With r2SCAN, we obtain for LiPt2Be in Fm-3m an electrical resistivity of a square nanowire 8 nm wide at room temperature (r2SCAN) of 14.1 micro-ohm cm.